DFT results

r2SCAN meta-GGA gives AsMnV [P4/nmm, no. 129] a unit cell volume (6 atoms) of 89.52 Å³.
r2SCAN meta-GGA gives PdPt₇ [Fm3̄m, no. 225] a unit cell volume of 486.7 Å³ and a number of formula units Z of 4.
r2SCAN meta-GGA gives CoRh₅Y₆ [Cmmm, no. 65] a unit-cell volume (Z = 2) of 477.6 Å³.
DFT-LDA predicts that BiS₂Sb [P3m1, no. 156] has a conventional cell volume of 298.1 Å³ and a number of formula units Z of 3.
r2SCAN meta-GGA predicts that BaNaO₆TaZr [P4/nmm, no. 129] has a cell volume of 273.2 Å³ and a number of atoms in the cell of 20.
rSCAN gives YAlGe [P-62m] a volume of the unit cell (9 atoms) of 182.4 Å³.
GGA-PBEsol predicts that tripotassium arsenide [P6₃/mmc, no. 194] has a volume of the conventional unit cell (Z = 2) of 292.4 Å³.
r2SCAN meta-GGA predicts that C₉GeInMg₄Mo₆Ta₆ [Cm, no. 8] has a unit cell volume (Z = 2) of 750.6 Å³ and a volume per atom of 13.90 Å³.
HSE06 hybrid DFT predicts that Sr3Sc4O9 [R-3m] has a volume of the unit cell (hexagonal axes, 48 atoms) of 660.0 Å³.
GGA-PBE gives MoOS [Cmmm, no. 65] a unit cell volume (12 atoms) of 173.5 Å³.
GGA-PBEsol gives BiHg₃I₃ [Pm, no. 6] a volume of the unit cell of 271.5 Å³ and a number of formula units Z of 1.
GGA-PBEsol predicts that CsHSi [P2₁/m, no. 11] has a volume of the unit cell (6 atoms) of 153.3 Å³.